Calculated properties

Compound; Symmetry; Case; Functional; Remark; Result
Mo2RuB2; Pnnm; dilute Cu solute; r2SCAN; it replaces Ru; "E_sol at the solubility limit 0.66 eV; relaxation volume ΔV_rel -1.5 Å³ per solute atom"
C49 titanium disilicide; -; dilute-limit Zn incorporation; r2SCAN; it replaces Si; "E_sol at the solubility limit 0.01 eV; relaxation volume ΔV_rel 0.7 Å³ per solute atom"
NiRhP; P4/nmm; dilute Cr solute; r2SCAN; it replaces Rh; "E_sol at the solubility limit 0.68 eV; relaxation volume ΔV_rel 1.4 Å³ per solute atom; solute magnetic moment 2.8 μ_B"
orthorhombic LiYbSb; Pnma; dilute-limit Cu incorporation; r2SCAN; it replaces Li; "E_sol at the solubility limit 0.18 eV; relaxation volume ΔV_rel -8.2 Å³ per solute atom"
tetragonal niobium arsenide (NbAs); I41md; dilute-limit Hf incorporation; r2SCAN; it replaces Nb; "E_sol at the solubility limit 0.32 eV; relaxation volume ΔV_rel 4.0 Å³ per solute atom"
cubic TaW; Pm-3m; dilute-limit Mo incorporation; r2SCAN; it replaces W; "E_sol at the solubility limit 0.06 eV; relaxation volume ΔV_rel -0.3 Å³ per solute atom"
V2IrB2; Pnnm; dilute Co solute; r2SCAN; it replaces Ir; "E_sol at the solubility limit 0.08 eV; relaxation volume ΔV_rel -3.7 Å³ per solute atom; solute magnetic moment 1.5 μ_B"
θ-CuAl2; I4/mcm; dilute Ag solute; r2SCAN; it replaces Cu; "E_sol at the solubility limit 0.60 eV; relaxation volume ΔV_rel 9.0 Å³ per solute atom; binding energy Eb of the most strongly bound adjacent solute–vacancy pair 0.23 eV"